Simulation summary

CsRbC2N2 in Pm, 1 + 1 superlattice; hybrid DFT (HSE06); volume 24.4 Å³ per atom